Calculated properties

crystal; space group; functional; remark; magnetic moment [μB per formula unit]
In2MoO6; Pbcn; r²SCAN; -; 0.00
BiSc4Si2O4; I4/mmm, tetragonal; r²SCAN; -; 0.00
YGeTe; P4/nmm, tetragonal; r²SCAN; -; 0.00
MnNb2O6; C2/m, monoclinic; AM05+U; other calculations of this phase find no net moment; 5.00
RePtMo2S8; P-6m2, hexagonal; HSE06+D3(BJ); another spin order may be lower; 0.97
ThCr2Si2-type LaCo2P2; -; r²SCAN; other calculations of this phase find no net moment; 1.13
MnAl3; I4/mmm; r2SCAN+rVV10; -; 0.00
ZrTa2O7; P21/c, monoclinic; r²SCAN; -; 0.00
Cd2Cr2MnO8; Cm, monoclinic; r²SCAN; another spin order may be lower; 6.99
Sr2RuNbO6; P21/c; r²SCAN; -; 1.0
BCT-ZnO; -; r²SCAN; -; 0.00
GaTcI3Cl4; P21/m, monoclinic; r2SCAN+rVV10; -; 0.00